Simulation summary

When ordered Ga₀.₅Al₀.₅Si₂As [P6₃mc, no. 186] is calculated with HSE06 with spin-orbit coupling where it matters, at 300 K, the conduction-band DOS effective mass from HSE06 is 1.80 m₀.